Q: What does r²SCAN give for CaCu2P2 (I4/mmm)?
A: The states at the Fermi level is 0.24 per eV per atom.

Task: estimate the r2SCAN with HSE06 band edges result for C_O in Ag2Ta4O11 (R-3c, #167) (Wyckoff site 36f, x = 0.03, y = 0.28, z = 0.53) (remark: further charges may be stable).
Answer: zero phonon line (hole capture at charge -2) 2.25 eV, relaxation energy (hole capture at charge -2) 0.72 eV, mean phonon energy (hole capture at charge -2) 62 meV, classical barrier to nonradiative capture (hole capture at charge -2) 0.82 eV, emission peak if radiative (hole capture at charge -2) 1.54 eV and emission width at 300 K (hole capture at charge -2) 0.54 eV